Computed values

According to an independent-particle absorption spectrum (r2SCAN+rVV10, shifted to HSE06's gap), TlGaTe2 (#140) (remark: 0.46 eV above the gap) has a photon energy at which absorption reaches 1 per μm of 1.37 eV.
According to r2SCAN with independent particles and HSE06's gap, where absorption reaches 1 per μm, Hg2GeO4 (Pnma) (gap: HSE06, wavelength: 589, thickness: 500) has a photon energy at which absorption reaches 1 per μm of 1.88 eV.